DFT results

We ran r2SCAN on Li8Be5B6O18 (P-1) and found that its electron density of states mass is 0.69 m_e, its effective density of conduction states at 300 K is 1.4e+19 per cm³, its distance to the next conduction band is 0.60 eV, its hole mass is 18 m_e, its hole density of states mass is 12 m_e and its effective density of valence states at 300 K is 1e+21 per cm³.
When Mn3K2S4 (P2/c) is calculated with r2SCAN, the electron density of states mass is 6.5 m_e, the effective density of conduction states at 300 K is 4.2e+20 per cm³, the distance to the next conduction band of its spin is 0.01 eV, the hole mass is 3.2 m_e, the hole density of states mass is 3.9 m_e and the effective density of valence states at 300 K is 1.9e+20 per cm³.
We ran r²SCAN+rVV10 on Ba2SiSe4 (P2_1/c) and found that its electron density of states mass is 0.88 m_e, its effective density of conduction states at 300 K is 2.1e+19 per cm³, its distance to the next conduction band is 0.00 eV, its hole mass is 1.3 m_e, its hole density of states mass is 3.1 m_e and its effective density of valence states at 300 K is 1.3e+20 per cm³.
We ran r²SCAN+U on NiPr2BaO5 (Immm) and found that its electron density of states mass is 1.1 m_e, its effective density of conduction states at 300 K is 2.8e+19 per cm³, its distance to the next conduction band of its spin is 0.87 eV, its hole mass is 2.0 m_e, its hole density of states mass is 5.5 m_e and its effective density of valence states at 300 K is 3.2e+20 per cm³.
When Nb2MnMg2O8 (C2/c) is calculated with r²SCAN+U, the electron density of states mass is 9.5 m_e, the effective density of conduction states at 300 K is 7.3e+20 per cm³, the distance to the next conduction band of its spin is 0.01 eV, the hole mass is 18 m_e, the hole density of states mass is 11 m_e and the effective density of valence states at 300 K is 9.3e+20 per cm³.
We ran r²SCAN+rVV10 on InScZnSe3 (Cmcm) and found that its electron density of states mass is 4.0 m_e, its effective density of conduction states at 300 K is 2e+20 per cm³, its distance to the next conduction band is 0.00 eV, its hole mass is 0.80 m_e, its hole density of states mass is 1.3 m_e and its effective density of valence states at 300 K is 3.9e+19 per cm³.
When YCsGeS4 (P2_1/m) is calculated with r²SCAN+rVV10, the electron density of states mass is 2.0 m_e, the effective density of conduction states at 300 K is 6.9e+19 per cm³, the distance to the next conduction band is 0.33 eV, the hole mass is 1.2 m_e, the hole density of states mass is 3.3 m_e and the effective density of valence states at 300 K is 1.5e+20 per cm³.
We ran r2SCAN on TlPd2S3 (R-3m) and found that its electron density of states mass is 1.1 m_e, its effective density of conduction states at 300 K is 2.8e+19 per cm³, its distance to the next conduction band is 0.10 eV, its hole mass is 0.77 m_e, its hole density of states mass is 1.4 m_e and its effective density of valence states at 300 K is 4.1e+19 per cm³.
We ran r²SCAN+rVV10 on Ag2OsBr6 (R-3) and found that its electron density of states mass is 3.8 m_e, its effective density of conduction states at 300 K is 1.8e+20 per cm³, its distance to the next conduction band of its spin is 0.02 eV, its hole mass is 4.1 m_e, its hole density of states mass is 5.8 m_e and its effective density of valence states at 300 K is 3.5e+20 per cm³.
We ran r²SCAN+rVV10 on NH4Mg(HSO4)(SO4)·2H2O (P-1) and found that its electron density of states mass is 0.53 m_e, its effective density of conduction states at 300 K is 9.6e+18 per cm³, its distance to the next conduction band is 2.14 eV, its hole mass is 49 m_e, its hole density of states mass is 16 m_e and its effective density of valence states at 300 K is 1.6e+21 per cm³.
When Cd2Rb3Br7 (I4/mmm) is calculated with r²SCAN+rVV10, the electron density of states mass is 0.45 m_e, the effective density of conduction states at 300 K is 7.7e+18 per cm³, the distance to the next conduction band is 1.32 eV, the hole mass is 3.1 m_e, the hole density of states mass is 8.2 m_e and the effective density of valence states at 300 K is 5.9e+20 per cm³.
When ZnK2Br3Cl (P2_1/m) is calculated with r²SCAN+rVV10, the electron density of states mass is 0.41 m_e, the effective density of conduction states at 300 K is 6.5e+18 per cm³, the distance to the next conduction band is 1.21 eV, the hole mass is 1.1 m_e, the hole density of states mass is 3.4 m_e and the effective density of valence states at 300 K is 1.6e+20 per cm³.
We ran r²SCAN+rVV10 on KNaS2H2 (C2/m) and found that its electron density of states mass is 0.37 m_e, its effective density of conduction states at 300 K is 5.7e+18 per cm³, its distance to the next conduction band is 0.85 eV, its hole mass is 1.1 m_e, its hole density of states mass is 1.9 m_e and its effective density of valence states at 300 K is 6.4e+19 per cm³.
When MnLuFrSe3 (Cmcm) is calculated with r²SCAN+rVV10, the electron density of states mass is 5.0 m_e, the effective density of conduction states at 300 K is 2.8e+20 per cm³, the distance to the next conduction band of its spin is 0.01 eV, the hole mass is 3.6 m_e, the hole density of states mass is 6.1 m_e and the effective density of valence states at 300 K is 3.8e+20 per cm³.
We ran r²SCAN+rVV10 on SnCdCs2Se4 (I-42m) and found that its electron density of states mass is 0.44 m_e, its effective density of conduction states at 300 K is 7.4e+18 per cm³, its distance to the next conduction band is 1.44 eV, its hole mass is 1.1 m_e, its hole density of states mass is 1.9 m_e and its effective density of valence states at 300 K is 6.5e+19 per cm³.
We ran r²SCAN+U on MnNbP2O8 (P2_1/m) and found that its electron density of states mass is 7.4 m_e, its effective density of conduction states at 300 K is 5e+20 per cm³, its distance to the next conduction band of its spin is 0.00 eV, its distance to the conduction bottom of the other spin is 0.47 eV, its hole mass is 8.8 m_e and its hole density of states mass is 6.8 m_e.